Simulation summary

Experimentally, F2Sr (Fm-3m) has a bulk modulus of 71.37 GPa (fluorite, 298 K, adiabatic, ultrasonic pulse).
Task: estimate the DFT (r2SCAN) result for cubic F2Sr.
Answer: rate of change of the band gap with pressure 73.6 meV/GPa, theoretical volume deformation potential of the band gap a_V -5.48 eV, theoretical direct-gap volume deformation potential a_V -5.36 eV and bulk modulus B 74.4 GPa

Task: estimate the r2SCAN+rVV10 result for Cl2I2Ta in Immm.
Answer: rate of change of the band gap with pressure -50.6 meV/GPa, theoretical volume deformation potential of the band gap a_V 0.84 eV, theoretical direct-gap volume deformation potential a_V 0.80 eV and bulk modulus B 16.5 GPa

Task: estimate the r2SCAN+rVV10 result for C7H6N4Zn in C2/c.
Answer: rate of change of the band gap with pressure -207 meV/GPa, theoretical volume deformation potential of the band gap a_V 3.18 eV, theoretical direct-gap volume deformation potential a_V 3.08 eV and bulk modulus B 15.3 GPa

Task: estimate the r2SCAN+rVV10 result for Ba2BiS5Sb in Cmc21.
Answer: rate of change of the band gap with pressure -53.2 meV/GPa, theoretical volume deformation potential of the band gap a_V 2.13 eV, theoretical direct-gap volume deformation potential a_V 4.70 eV and bulk modulus B 40.0 GPa

Task: estimate the r2SCAN+rVV10 result for AuBr4K in P21/c.
Answer: rate of change of the band gap with pressure -81.9 meV/GPa, theoretical volume deformation potential of the band gap a_V 1.26 eV, theoretical direct-gap volume deformation potential a_V 1.26 eV and bulk modulus B 15.4 GPa

Q: What does r2SCAN+U give for FeGaO6Te in P-31c?
A: The rate of change of the band gap with pressure is 20.4 meV/GPa, the theoretical volume deformation potential of the band gap a_V is -3.76 eV, the theoretical direct-gap volume deformation potential a_V is -3.76 eV, the fractional change in magnetic moment per fractional change in volume is 0.00 and the bulk modulus B is 184 GPa.

Q: What does r2SCAN+rVV10 give for C14H16N6NiO4S2 in P-1?
A: The rate of change of the band gap with pressure is -91.4 meV/GPa, the theoretical volume deformation potential of the band gap a_V is 1.33 eV, the theoretical direct-gap volume deformation potential a_V is 1.52 eV, the fractional change in magnetic moment per fractional change in volume is 0.01 and the bulk modulus B is 14.5 GPa.

Task: estimate the r2SCAN+rVV10 result for CaSnSe3 in R-3.
Answer: rate of change of the band gap with pressure 91.1 meV/GPa, theoretical volume deformation potential of the band gap a_V -4.80 eV and bulk modulus B 52.7 GPa

Q: What does DFT (r2SCAN) give for LaInO3 in P63/mmc?
A: The rate of change of the band gap with pressure is 28.2 meV/GPa, the theoretical volume deformation potential of the band gap a_V is -3.99 eV, the theoretical direct-gap volume deformation potential a_V is -5.68 eV and the bulk modulus B is 142 GPa.

Q: What does DFT (r2SCAN) give for O7P2PtSr in Imma?
A: The rate of change of the band gap with pressure is -64.8 meV/GPa, the theoretical volume deformation potential of the band gap a_V is 4.39 eV, the theoretical direct-gap volume deformation potential a_V is 4.31 eV and the bulk modulus B is 67.6 GPa.

Task: estimate the r2SCAN+rVV10 result for C6H6CuN2O4 in C2/c.
Answer: rate of change of the band gap with pressure 13.0 meV/GPa, theoretical volume deformation potential of the band gap a_V -0.37 eV, theoretical direct-gap volume deformation potential a_V -0.41 eV, fractional change in magnetic moment per fractional change in volume -0.05 and bulk modulus B 28.6 GPa

Task: estimate the r2SCAN+rVV10 result for Cs2Pt3Se4 in Fmmm.
Answer: rate of change of the band gap with pressure -47.1 meV/GPa, theoretical volume deformation potential of the band gap a_V 1.12 eV, theoretical direct-gap volume deformation potential a_V 2.39 eV and bulk modulus B 23.8 GPa

Task: estimate the DFT (r2SCAN) result for Al2EuS4 in Cccm.
Answer: rate of change of the band gap with pressure -92.2 meV/GPa, theoretical volume deformation potential of the band gap a_V 3.63 eV, theoretical direct-gap volume deformation potential a_V 3.68 eV, fractional change in magnetic moment per fractional change in volume 0.01 and bulk modulus B 39.4 GPa

Q: What does DFT (r2SCAN) give for MgAl2TeS6 in C2/c?
A: The rate of change of the band gap with pressure is 20.5 meV/GPa, the theoretical volume deformation potential of the band gap a_V is -1.10 eV, the theoretical direct-gap volume deformation potential a_V is -1.43 eV and the bulk modulus B is 53.6 GPa.

Task: estimate the r2SCAN+rVV10 result for ordered Mg0.4Cd0.6Se in I-4m2.
Answer: rate of change of the band gap with pressure 55.4 meV/GPa, theoretical volume deformation potential of the band gap a_V -2.91 eV, theoretical direct-gap volume deformation potential a_V -2.91 eV and bulk modulus B 52.6 GPa

Task: estimate the DFT (r2SCAN) result for MgGa2SiN4 in I-42m.
Answer: rate of change of the band gap with pressure 42.1 meV/GPa, theoretical volume deformation potential of the band gap a_V -8.17 eV, theoretical direct-gap volume deformation potential a_V -8.12 eV and bulk modulus B 194 GPa